Calculated properties

DFT-r2SCAN predicts that PmTm3S6 in P21/m has an electron m* (∥ b) of 0.40 m₀, a m$_e$* (14° from c*) of 0.90 m₀ and an electron effective mass at 14° from the a axis of 1.5 m₀.
r2SCAN+rVV10 predicts that C$_{10}$H$_7$NS in P$\bar{1}$, #2 has an electron effective mass at 12° from the normal to the bc plane of 2.6 m₀, a m$_e$* at 12° from c of 4.1 m₀ and an electron effective mass m* along a direction tilted 7° from the reciprocal axis b* of 21 m₀.
r2SCAN+rVV10 predicts that Cs$_2$BeCrSe$_4$ in Fddd, #70 has an electron effective mass m$_e$* along the a direction of 1.2 m₀, an electron m* (∥ b) of 6.0 m₀ and a c-axis electron effective mass of 12 m₀.
r2SCAN+rVV10 predicts that barium strontium zinc phosphide (BaSrZnP₂) in Cmc2₁ has an electron effective mass m$_e$* along the a direction of 0.17 m₀, a c-axis electron effective mass of 0.71 m₀ and an electron m* (∥ b) of 1.1 m₀.
r2SCAN+rVV10 predicts that Tl3La2USe6 in C2/m has an electron effective mass at 6° from the a axis of 0.95 m₀, an electron m* (∥ b) of 1.3 m₀ and a m$_e$* (6° from c*) of 2.9 m₀.
DFT-r2SCAN predicts that Ga$_2$PoS$_4$ in I4/m, #87 has a m$_e$* (∥ ab) of 0.40 m₀ and a c-axis electron effective mass of 0.56 m₀.
r2SCAN+rVV10 predicts that K$_3$CdCl$_5$ in I4/mcm, #140 has a m$_e$* (∥ ab) of 0.58 m₀ and a c-axis electron effective mass of 0.56 m₀.
r2SCAN+U gives CaNi$_2$(P$_2$O$_7$)$_2$ in P1, #1 a m$_e$* (5° from [11$\bar{1}$]) of 12 m₀.
r2SCAN+U predicts that RbFeCl3 in C2/c has an electron effective mass at 40° from the normal to the bc plane of 41 m₀.
DFT-r2SCAN predicts that potassium aluminum tetrafluoride (KAlF$_4$) in P2$_1$/m, #11 has a c-axis electron effective mass of 0.55 m₀, an effective mass of electrons normal to the (100) plane of 0.58 m₀ and an electron m* (∥ b) of 0.60 m₀.
DFT-r2SCAN gives CoPS in Pmn21 a c-axis electron effective mass of 0.75 m₀, an electron m* (∥ b) of 0.77 m₀ and an electron effective mass m$_e$* along the a direction of 0.96 m₀.
DFT-r2SCAN gives Pr2MoB2O9 in P-1 an electron effective mass m* along a direction tilted 19° from the reciprocal axis b* of 11 m₀ and an electron effective mass at 14° from the a axis of 29 m₀.
DFT-r2SCAN gives RbSm$_2$CuS$_4$ in Cmcm, #63 an electron effective mass m$_e$* along the a direction of 0.32 m₀, an electron m* (∥ b) of 0.94 m₀ and a c-axis electron effective mass of 2.2 m₀.
DFT-r2SCAN predicts that silver plumbite (Ag$_2$PbO$_2$) in C2/c, #15 has an electron m* (∥ b) of 0.48 m₀, a m$_e$* (20° from c*) of 0.58 m₀ and an electron effective mass at 20° from the a axis of 0.67 m₀.
r2SCAN+rVV10 predicts that AuSbSe in Pc, #7 has a m$_e$* at 5° from c of 0.33 m₀, an electron effective mass at 5° from the normal to the bc plane of 0.42 m₀ and an electron m* (∥ b) of 0.48 m₀.
DFT-r2SCAN predicts that Li$_3$TcO$_4$ in Pmmn, #59 has an electron effective mass m$_e$* along the a direction of 1.0 m₀, an electron m* (∥ b) of 8.0 m₀ and a c-axis electron effective mass of 37 m₀.